## PdPt₃Cu₂ in P-3m1, trigonal
r2SCAN results
absorption of a small sphere in water (400 to 700 nm): 16 μm²/μm³
absorption of a small sphere in water (700 to 1350 nm): 2.9 μm²/μm³

## Sr₂RhTaO₆ in Fm-3m, cubic
r2SCAN results
mean electron mass: 0.48 m_e

## ZnGa₂SeS₃ in P1, triclinic
r2SCAN results
remark: signs depend on the cell's orientation
electrons' part of the Pockels coefficient (r41): 2.34 pm/V
electrons' part of the Pockels coefficient (r52): 2.34 pm/V
electrons' part of the Pockels coefficient (r63): 2.38 pm/V
electrons' part of the Pockels coefficient (r11): 0.27 pm/V
electrons' part of the Pockels coefficient (r53): 0.30 pm/V
electrons' part of the Pockels coefficient (r31): 0.28 pm/V

## magnesium chromite in Cmcm, orthorhombic
r2SCAN results
elastic constant C33: 386 GPa
elastic constant C44: 132 GPa
elastic constant C66: 130 GPa

## La₃Pd₁₃B₂ in P6/mmm, hexagonal
r2SCAN results
states at the Fermi level: 0.31 per eV per atom

## NbFeCoIn in F-43m
r2SCAN results
wavelength (dip in reflectance): 560 nm
reflectance (dip in reflectance): 50 %

## NbPdAl in P6₃/mmc, hexagonal
SevenNet-0 (machine-learned potential) results
bulk modulus: 180 GPa

## Sr₂Pa₂O₅Se₂ in I4/mmm, tetragonal
r2SCAN results
mean Bader basin volume (Sr): 17.9 Å³
mean Bader basin volume (Pa): 17.2 Å³
mean Bader basin volume (O): 17.6 Å³
mean Bader basin volume (Se): 34.0 Å³

## V₃Sb₂ in C2/m, monoclinic
r2SCAN results
shear modulus: 59.2 GPa
Young's modulus: 134 GPa
Poisson ratio: 0.13
density: 7.03 g/cm³
hydrostatic bulk modulus: 58.4 GPa
universal anisotropy index: 0.60
expt.: V3Sb2 (Fe3Sn2 type, R-3m): density = 7.27 g/cm³ (X-ray density, X-ray diffraction)

## Y₃HfBi₅ in P6₃/mcm, hexagonal
r2SCAN+rVV10 results
unscreened plasma energy of free electrons: 3.14 eV
least unscreened plasma energy over polarisations: 1.79 eV
lowest plasmon: 15.09 eV
sunlight absorbed by an opaque piece: 44 %
daylight through a 10 nm film: 17 %
width of hyperbolic range: 0.00 eV

## Na2HfCl6 in R-3
r2SCAN+rVV10 results
remark: without LO-TO splitting
top optical phonon: 325 cm-1

## Y2Fe3Al in R-3m
r2SCAN results
bulk modulus: 85 GPa

## Na4CdU3N8 in R-3m
r2SCAN results
energy of formation: -0.96 eV/atom

## V₂CGe MAX phase
revTPSS results
volume: 11.5 Å³/atom

## ZrGeTe₄ in Cmc2₁, orthorhombic, holes
r2SCAN with spin–orbit coupling results
remark: The undoped crystal's own electrons and holes change the coefficient by 10 μV/K or more up to 10¹⁹ per cm³ at 600 K and up to 10¹⁹ at 900 K, and the second set's often at heavier doping and lower temperature too. Those values, of which some even have their sign reversed, hang on the gap, and on giving electrons and holes the same relaxation time. r2SCAN usually makes a gap too narrow. HSE06 gives these bands a gap of 0.62 eV
Seebeck coefficient at 600 K (doping 1e+18 per cm³): 154 μV/K
Seebeck coefficient at 600 K (doping 1e+19 per cm³): 310 μV/K
Seebeck coefficient at 600 K (doping 1e+20 per cm³): 169 μV/K
Seebeck coefficient at 600 K (doping 1e+21 per cm³): 65 μV/K

## In0.1875Al0.0625Ga0.75N/GaN on GaN(10−10)
HSE06 with spin–orbit coupling results
remark: this method failed a lab check: barrier for holes
hole barrier from the first layer into the second: 0.126 eV

## Li3In3Sn5 in P-43m, (221) surface
r2SCAN+rVV10 results
surface energy: 0.68 J/m2

## CuZrVS₄ in Imma, orthorhombic
r2SCAN results
nearest neighbours (Cu–S): 2.27 Å
nearest neighbours (V–S): 2.45 Å
nearest neighbours (Zr–S): 2.55 Å

## BaMo2O6 in P-1
r2SCAN results
volume: 14.9 Å³/atom

## Ba₃FeRhO₆ in R-3c, rhombohedral
r2SCAN+U results
mean electron mass: 31.00 m_e

## Sc4NiGe3 in Pmm2
r2SCAN results
plasma frequency: 2.85 eV
rms Fermi velocity: 2.84 ×10⁵ m/s
resistivity times mean free path: 19.8 ×10⁻¹⁶ Ω m²
lowest plasma frequency: 1.84 eV
highest plasma frequency: 3.58 eV
resistivity times mean free path along best axis: 14.6 ×10⁻¹⁶ Ω m²

## Ca4Bi2S7 in R-3m
HSE06+D3 results
energy of formation: -1.67 eV/atom

## Ni₃Ag in Pm-3m, cubic
OFR2 results
net moment: 0.39 μB/atom

## molybdenum monoarsenide in P-6m2, hexagonal, -1% uniaxial strain along [0001]
r2SCAN results
volume: 16.1 Å³/atom

## MgCdZn₂O₄ in R3m, rhombohedral, +1% uniaxial strain along [0001]
MACE-MPA-0 (machine-learned potential) results
volume: 13.5 Å³/atom

## YTiBr₂Cl₄ in P1, triclinic
PET-OMat-S+D3(BJ) (machine-learned potential) results
bulk modulus: 13 GPa

## FeMn2PtNi4 in Pmmm
r2SCAN results
remark: not the ground state
longitudinal speed of sound in a polycrystal: 5.420 km/s
transverse speed of sound in a polycrystal: 2.875 km/s
elastic Debye temperature: 415.3 K

## SrMg2WN4 in Pmn21, at 600 K
r2SCAN results
frequency below which heat is carried in 100 nm grains (50%): 66 cm-1
frequency below which heat is carried in 100 nm grains (90%): 236 cm-1

## Sc₂CrMn₃ in C2, monoclinic
r2SCAN results
volume: 17.6 Å³/atom

## V₇Co₆ in R-3m, rhombohedral
r2SCAN results
density: 7.74 g/cm³

## YS on N-terminated diamond(111)
r2SCAN with HSE06 band edges results
remark: this method failed its lab check
electron barrier: 1.27 eV
hole barrier: 4.03 eV

## Ti₄S₅O in C2, monoclinic
SevenNet-l3i5 (machine-learned potential) results
elastic Debye temperature: 472.9 K